First-principles data

Compound & Space group & System & Functional & Remark & net spin moment [μB/atom] \\
\hline
BaCu2O3 & Cmmm & - & DFT-r2SCAN & - & 0.00 \\
CaCu3Ge2V2O12 & Pn-3 & - & DFT-r2SCAN & - & 0.00 \\
Ag-Ni-Ga compound AgNi2Ga & P4/mmm & keeping the PdNi2Ga lattice & WC & - & 0.00 \\
manganese nickel silicide (MnNiSi2) & P21/m & - & DFT-r2SCAN & - & 0.00 \\
mitscherlichite (K2CuCl4·2H2O) & - & - & r2SCAN+U & - & 0.08 \\
Sc2AuAl3 & R-3m & - & DFT-r2SCAN & - & 0.09 \\
Cs2Cu2ZrSe4 & C222 & - & r2SCAN+rVV10 & - & 0.00 \\
Co2TlSbCl8 & C2/m & - & r2SCAN+U+rVV10 & - & 0.00 \\
Ag2CuTaS4 & P-42m & - & DFT-r2SCAN & - & 0.00 \\
Y6CoNi & Pmc21 & - & DFT-r2SCAN & - & 0.14 \\
HgSH & P21/c & - & r2SCAN+D4 & - & 0.00 \\
barium indium phosphide (Ba7In2P) & C2/c & - & DFT-r2SCAN & - & 0.09 \\
Nb-W-Mn compound NbWMn4 & P-3m1 & - & DFT-r2SCAN & - & 0.00 \\
calcium magnesium cobalt germanide (CaMgCo2Ge2) & P-3m1 & - & DFT-r2SCAN & - & 0.00 \\
Ni-Ir-Cu compound NiIrCu & Cmcm & - & DFT-r2SCAN & - & 0.00 \\
gadolinium bismuth oxide (Gd3BiO7) & Cmcm & - & DFT-r2SCAN & - & 0.00 \\
Ca5CAs2 & Pbam & - & r2SCAN+rVV10 & the magnetic order is undecided & 0.00 \\
Sr-Rh-Ga compound Sr4RhGa & C2/c & - & DFT-r2SCAN & - & 0.01 \\
FeMn4 & I4/m & at 8 GPa & DFT (LDA) & - & 0.00 \\
calcium nickel oxide (Ca2NiO4) & I4/mmm & FM & DFT-r2SCAN & - & 0.05 \\
Co-Pt-Al compound Co5PtAl6 & Cmmm & - & DFT-r2SCAN & - & 0.01 \\
rubidium copper fluoride (Rb4CuF7) & C2/m & - & DFT-r2SCAN & - & 0.00 \\
titanium arsenide (TiAs) & P-6m2 & biaxially strained by -2% in the (0001) plane & DFT-PBEsol & - & 0.35 \\
cesium cobalt fluoride (Cs3Co2F9) & C2/c & - & r2SCAN+U & - & 0.57 \\